Simulation summary

CHf2Tl MAX phase (10-11) surface, outermost layer Hf, subsurface C and, on the other side, outermost layer Tl, subsurface Hf and C; r2SCAN; mean surface energy: 1.99 J/m²; mean tensile surface stress averaged over directions: 2.0 N/m
Cr4Si7Zr4 (100) surface [No. 139], outermost layer Zr2Si6, subsurface Si and, on the other side, outermost layer Si, subsurface 2 Zr; r2SCAN; mean surface energy: 1.97 J/m²; mean tensile surface stress averaged over directions: 0.8 N/m